r2SCAN+rVV10 run on NaBC6H3F5 (P21) finished: mean onsite force constant of the sodium atoms = 43 N/m, mean onsite force constant of the boron atoms = 502 N/m, mean onsite force constant of the carbon atoms = 766 N/m, mean onsite force constant of the hydrogen atoms = 142 N/m, mean onsite force constant of the fluorine atoms = 262 N/m
r2SCAN+rVV10 with HSE06 band edges run on indium selenide In6Se7 (P21/m, #11), substitutional chlorine impurity at the selenium site, 2e position (0.83, 0.25, 0.97), grown under conditions most conducive to this defect (remark: further charges may be stable) finished: defect formation energy E^f for a mid-gap Fermi level = 0.19 eV
r2SCAN run on barium copper tantalum oxide Ba2CuTaO6 (Fm-3m, #225) finished: formation energy = -2.60 eV atom⁻¹
HSE06 + spin-orbit coupling run on titanium diantimonide (I4/mcm, #140), mobile electrons finished: maximum power factor per unit relaxation time (PF/τ) at 300 K = 3.8 ×10¹⁰ W/(m K² s), maximum power factor per unit relaxation time (PF/τ) at 600 K = 16 ×10¹⁰ W/(m K² s), maximum power factor per unit relaxation time (PF/τ) at 900 K = 29 ×10¹⁰ W/(m K² s)